{"compound": "NbReS₄", "space_group": "#187", "method": "PBE+D3(BJ)", "cell volume (Z = 1) [Å³]": 106.7, "volume per atom [Å³]": 17.78}
{"compound": "chalcopyrite-type CuPN₂", "method": "r2SCAN+rVV10", "cell volume V (16 atoms) [Å³]": 151.7, "volume per atom [Å³]": 9.480}